First-principles data

At the N12 level, monoclinic HfTi₂GeO₈ (P2/m) shows a unit cell volume of 125.5 Å³, a number of atoms in the cell of 12 and a volume per atom of 10.46 Å³.

According to MACE-MPA-0 (machine-learned potential), TiBi2AlO6 (R3) has a unit cell volume (hexagonal axes) of 361.8 Å³ and a number of formula units Z of 3.